Calculated properties

| Compound | Functional | Remark | S$_{vib}$ at T = 300 K [k_B per atom] | Energy of zero-point motion [meV per atom] |
|---|---|---|---|---|
| melt-quenched amorphous hafnium zirconium silicon oxide (Zr/(Hf+Zr+Si) = 0.31, Si/(Hf+Zr+Si) = 0.19) | r²SCAN+rVV10 | a learned potential made the glass | 2.23 | 74.8 |
| amorphous Si95P5 oxide | r²SCAN+rVV10 | a learned potential made the glass | 1.68 | 105 |